β-tellurium monoiodide | r²SCAN+rVV10 | Te 5s orbital occupancy per atom: 1.9 | Te 5s-band center vs. VBM (occupied states): -11.20 eV | Te 5p orbital occupancy per atom: 3.8 | Te 5p-band center vs. VBM (occupied states): -3.08 eV | I 5p orbital occupancy per atom: 5.2 | I 5p-band center vs. VBM (occupied states): -1.81 eV
TiPtGa (P63/mmc), Zr substituting for Ti, 1 in 12 | r2SCAN meta-GGA | density of states N(E) averaged over approximately E<sub>F</sub> ± 0.4 eV: 0.618 states/eV per atom